DFT results

compound  symmetry  functional  remark  result
LaRuGe3  I4mm  MACE-MPA-0 (machine-learned potential)  -  cell volume 204.2 Å³; number of formula units Z 2
TiPd7  Fm-3m  SevenNet-l3i5 (machine-learned potential)  -  cell volume (32 atoms) 491.6 Å³
ZnAl4As4Se  R3m  HSE06  -  cell volume (hexagonal axes, 30 atoms) 689.5 Å³; volume per atom 22.98 Å³
Y2PoS  R-3m  PBEsol  -  cell volume (hexagonal axes, Z = 3) 300.6 Å³
RbScHgBr6  P312  r2SCAN  -  cell volume 332.3 Å³; number of atoms in the cell 9; volume per atom 36.92 Å³
NiCoTi2O6  R3  r2SCAN+U  -  cell volume (hexagonal axes, 30 atoms) 307.2 Å³
Cd3ZnSTe2Se  Pm  PBEsol  -  cell volume (8 atoms) 229.2 Å³; volume per atom 28.65 Å³
CeScSb  I4/mmm  MACE-MPA-0 (machine-learned potential)  -  cell volume 330.5 Å³; number of atoms in the cell 12
HfTa3Si2  Fmm2  PBEsol  -  cell volume 391.4 Å³; number of atoms in the cell 24
CsRbMgI4  I4mm  r2SCAN+rVV10  -  cell volume 615.3 Å³; number of formula units Z 2
CrAl3  Pm-3m  r2SCAN  -  cell volume 59.08 Å³; number of atoms in the cell 4
Pb2Ag2CTe  P-6m2  PBEsol  -  cell volume (Z = 1) 138.9 Å³
RbCsZn2As2  P-3m1  r2SCAN  -  cell volume 177.3 Å³; number of atoms in the cell 6
Sr3Au2P4  C2/m  r2SCAN  -  cell volume 406.8 Å³; number of atoms in the cell 18
TaInSe2  P-6m2  PBEsol  -  cell volume 91.72 Å³; number of formula units Z 1
Cd2CoReO6  P21/c  PBE+U  -  cell volume (Z = 2) 236.6 Å³
Y3MnAl3Ge2  P-62m  PET-OMat-S (machine-learned potential)  not the ground state  cell volume (Z = 1) 177.4 Å³
Li5V2N5  C2/m  r2SCAN  -  cell volume 235.2 Å³; number of formula units Z 2
Ga2BP3  I-4m2  r2SCAN  -  cell volume 205.7 Å³; number of atoms in the cell 12; volume per atom 17.14 Å³
YNiAlGa  Cmc21  r2SCAN+rVV10  -  cell volume 276.0 Å³; number of atoms in the cell 16
tetragonal TlInTe2  -  PET-OMAD-S (machine-learned potential)  -  cell volume 504.7 Å³; number of formula units Z 4
BiAs3S6  P21/m  rVV10  -  cell volume 469.3 Å³; number of atoms in the cell 20
MnFePtNi  Pmmm  LDA  -  cell volume (4 atoms) 47.10 Å³
NaLiTcO4  Cmcm  r2SCAN  -  cell volume (28 atoms) 369.3 Å³
MgBe2(PO4)2  R3  HSE06  -  cell volume (hexagonal axes) 1262 Å³; number of atoms in the cell 117
Li2BSb  Fm-3m  PBE  -  cell volume 243.0 Å³; number of atoms in the cell 16; volume per atom 15.19 Å³
BaSrBiF  P4/nmm  PET-MAD-S 1.6 (machine-learned potential)  -  cell volume (8 atoms) 262.6 Å³
GeSi7  I-42m  PBE  -  cell volume 332.6 Å³; number of formula units Z 2
La3Ga2  I4/mmm  PBEsol  -  cell volume (10 atoms) 267.5 Å³
Al3BN3Sb  P3m1  HSE06  -  cell volume (8 atoms) 101.5 Å³
Mo2SiP  Pmn21  PBEsol  -  cell volume 115.0 Å³; number of formula units Z 2
Mg4CuO5  I4/mmm  r2SCAN  -  cell volume 185.9 Å³; number of formula units Z 2